We ran hybrid DFT (HSE06) on antiperovskite Ca3SnO (Pm-3m) and found that its volume of the conventional unit cell is 112.9 Å³ and its number of formula units Z is 1. We ran PET-OMat-S (machine-learned potential) on ordered Cs0.5Rb0.5AgBr3 (#119) and found that its volume of the conventional unit cell is 683.2 Å³ and its number of atoms in the cell is 20.